| crystal | symmetry | functional | result |
|---|---|---|---|
| BeCuAgCl4 | I-4 | r²SCAN | unit cell volume (Z = 2) 318.2 Å³ |
| In5GaP4Sb2 | C222 | r²SCAN+rVV10 | unit cell volume 653.9 Å³; number of formula units Z 2 |